formula, method, bulk modulus under hydrostatic pressure [GPa]
hexagonal barium cobaltate, "r2SCAN, under hydrostatic pressure", 101